DFT results

The (100) face of YZrBi intermetallic (P4/nmm) (thickness t = 8.6 Å) was studied in r²SCAN, where its density of states within about 0.2 eV of the Fermi energy equals 0.938 states/eV per atom.

Within AMSET without the carriers' screening of phonons (r2SCAN's bands fitted to HSE06's, with spin-orbit coupling), orthorhombic zinc tin nitride (Pna21) is found to have a POP share of the total hole scattering rate at 600 K (pure crystal) of 92 %, an AMSET peak σS² along the most favorable axis divided by σS² along the least favorable axis at equal p-type doping and 600 K of 1.2, an AMSET best-axis power factor S²σ at optimal hole doping at 600 K of 19.5 μW/(cm K²), a p-type conductivity at p = 10¹⁹ cm⁻³ and 600 K (AMSET) of 14 S/cm and an AMSET carrier mobility at a p-type doping level of 10¹⁹ cm⁻³ and T = 600 K of 8 cm²/Vs.